formula	space group	theory	result
Li2CoSiO4	P1	r²SCAN+U	unit cell volume (Z = 2) 163.2 Å³
Ba5Sb3	I4/mcm	DFT (r2SCAN)	unit cell volume (32 atoms) 1330 Å³
C7H8Cl3N	P21/c	r²SCAN+rVV10	unit cell volume 848.9 Å³; number of formula units Z 4
Cd2HgZnSe4	Cm	DFT (r2SCAN)	unit cell volume (16 atoms) 437.7 Å³
ScNiAl2	Cmcm	DFT (r2SCAN)	unit cell volume 251.8 Å³; number of formula units Z 4
cobaltarthurite (CoFe2(AsO4)2(OH)2·4H2O)	-	r²SCAN+U	unit cell volume (Z = 2) 551.0 Å³; volume per atom 9.500 Å³
NbCoP	Pnma	DFT (PBEsol)	unit cell volume (Z = 4) 149.1 Å³
Sr2RuH6	Fm-3m	DFT (r2SCAN)	unit cell volume 437.4 Å³; number of atoms in the cell 36; volume per atom 12.15 Å³